First-principles data

When Heusler SnNi$_2$Li is calculated with r2SCAN, the elastic constant (C11) is 130 GPa, the elastic constant (C12) is 120 GPa and the elastic constant (C44) is 78.2 GPa. We ran r2SCAN on Zn$_{17}$ScSr [R3m, no. 160] and found that its elastic constant (C11) is 155 GPa, its elastic constant (C12) is 56.4 GPa, its elastic constant (C13) is 44.6 GPa, its elastic constant (C33) is 172 GPa, its elastic constant (C44) is 50.1 GPa and its elastic constant (C14) is -2.7 GPa.